Calculated properties

Na4Li4HfZrO8 (P-1)
functional: HLE16
remark: doubtful
electron effective mass m*: 1.77 mₑ

HgC4N2H4Cl2 (C2/m, monoclinic), holes in the valence band
functional: r2SCAN + SOC
Seebeck coefficient S at T = 900 K and doping concentration 1e+18 cm⁻³: 796 μV/K
Seebeck coefficient S at T = 900 K and doping concentration 1e+19 cm⁻³: 598 μV/K
Seebeck coefficient S at T = 900 K and doping concentration 1e+20 cm⁻³: 401 μV/K
Seebeck coefficient S at T = 900 K and doping concentration 1e+21 cm⁻³: 211 μV/K

Pd3 Ta1 (Pmmn, orthorhombic)
functional: WC
density of states within about 0.2 eV of the Fermi energy: 0.535 states/eV per atom

F5 Mn1(021) slab (P21, monoclinic), terminated by F (out of MnF4) over a half-occupied layer of F, a half-occupied layer of F, Mn (out of MnF), a half-occupied layer of F and F, from the bulk band edges
functional: r2SCAN+rVV10
remark: The electron affinity lies outside the usual range, so it may be wrong
valence band maximum below the vacuum level: 9.88 eV

FeZr6Cl15 (Im-3m)
functional: r2SCAN+rVV10
Fe 3d orbital occupancy per atom: 6.9
centre of gravity of the occupied Fe 3d states with respect to the top of the valence band: -1.67 eV
Zr 4d orbital occupancy per atom: 2.7
Cl 3p orbital occupancy per atom: 5.4
centre of gravity of the occupied Cl 3p states with respect to the top of the valence band: -4.13 eV

K8 Mo7 O24 Ta1 (Pm-3m, cubic)
functional: r2SCAN
lowest plasma energy ħω_p over all polarisations: 4.55 eV
second-highest principal plasma energy divided by the highest: 1
integrated solar absorptance A_sol of an optically flat surface: 42 %
daylight transmittance at a film thickness of 10 nm: 97 %
−Re(ε)/Im(ε) at a wavelength of 633 nm: 1.42
power reflection coefficient at 633 nm: 54 %

brannerite-type ZnV2O6
functional: r2SCAN
vibrational Helmholtz energy A_vib at 50 K: 74 meV per atom
vibrational Helmholtz energy A_vib at 100 K: 72 meV per atom
vibrational Helmholtz energy A_vib at 200 K: 63 meV per atom
vibrational Helmholtz energy A_vib at 298 K: 47 meV per atom
vibrational Helmholtz energy A_vib at 600 K: -37 meV per atom
vibrational Helmholtz energy A_vib at 1000 K: -202 meV per atom

CoPt2IrTe6 (Pmn21)
functional: r2SCAN+rVV10
mass density: 10.26 g/cm³
energy relative to the most stable decomposition products: 84 meV per atom
cohesive energy per atom: 4.28 eV atom⁻¹
N(EF): 0.32 per eV per atom